Computed values

Hf₂MnZr (space group P4/mmm); r2SCAN; ρλ along the worst axis 34.4 ×10⁻¹⁶ Ω m²
SSe (space group C2); r2SCAN+rVV10; DOS effective mass md* of the conduction band 1.3 mₑ; conduction band effective density of states Nc at 300 K 3.5e+19 per cm³; CB1–CB2 separation 0.36 eV; valence-band hole effective mass 0.92 mₑ; hole DOS effective mass 1.5 mₑ; effective density of states for holes at T = 300 K 4.8e+19 per cm³
TiPdPtIn (space group F-43m); PET-OMat-S (machine-learned potential); ΔEf -0.65 eV atom⁻¹
CePd5Ge3 (space group Pnma); r2SCAN; magnetic moment on the cerium atom 0.97 μ_B